Ca2In3PaTe6 (C2/m, No. 12) was studied in r2SCAN+rVV10, where its energy above the convex hull equals 59 meV/atom, its energy of cohesion equals 3.85 eV/atom, its density ρ equals 5.81 g cm⁻³ and its ΔE_f with SOC equals -0.993 eV/atom.
Within r²SCAN, GdYAg2Se4 (Cmm2, No. 35) is found to have an energy above the convex hull of 0.0 meV/atom, an energy of cohesion of 4.42 eV/atom and a density ρ of 6.49 g cm⁻³.
Within r2SCAN+U, Na3Cu2SbO6 (C2/m, No. 12) is found to have an energy above the convex hull of 0.0 meV/atom, a density ρ of 5.11 g cm⁻³ and a ΔE_f with SOC of -1.542 eV/atom.
BaCuO2(O2) (P-1) was studied in r²SCAN, where its energy above the convex hull equals 83 meV/atom, its energy of cohesion equals 4.17 eV/atom and its density ρ equals 4.91 g cm⁻³.
Nb(S2)(P2S6) (Cmce, No. 64) was studied in r2SCAN+rVV10, where its energy above the convex hull equals 10 meV/atom, its energy of cohesion equals 4.01 eV/atom and its density ρ equals 2.43 g cm⁻³.
Ni6OF11 (P1, No. 1) was studied in r2SCAN+U, where its energy above the convex hull equals 34 meV/atom and its density ρ equals 4.81 g cm⁻³.
Within r²SCAN, Ba3FeN3 (P63/m) is found to have an energy above the convex hull of 0.0 meV/atom and a density ρ of 5.36 g cm⁻³.
Within r2SCAN+rVV10, TlZnInBr4 (P21/m) is found to have an energy above the convex hull of 4 meV/atom, an energy of cohesion of 2.72 eV/atom, a density ρ of 5.30 g cm⁻³ and a ΔE_f with SOC of -0.893 eV/atom.
C16H8F8I4S2 (P-1) was studied in r2SCAN+rVV10, where its energy above the convex hull equals 344 meV/atom, its energy of cohesion equals 4.60 eV/atom, its density ρ equals 2.83 g cm⁻³ and its ΔE_f with SOC equals -0.361 eV/atom.
Within r2SCAN+rVV10, lithium tellurite (P-1, No. 2) is found to have an energy above the convex hull of 0.0 meV/atom, an energy of cohesion of 4.18 eV/atom, a density ρ of 3.99 g cm⁻³ and a ΔE_f with SOC of -1.793 eV/atom.
UPuO4 (R-3m, No. 166) was studied in r2SCAN+U (remark: One compound that might be among its lowest competing phases, U5PuO12 (structure by analogy, space group C2/m, with 18 atoms in its primitive cell), went uncalculated, so the energy above the hull may be too low), where its energy above the convex hull equals 0.0 meV/atom.
K2AgSrCl5 (Cmc2_1, No. 36) was studied in r2SCAN+rVV10, where its energy above the convex hull equals 27 meV/atom, its energy of cohesion equals 3.62 eV/atom and its density ρ equals 3.02 g cm⁻³.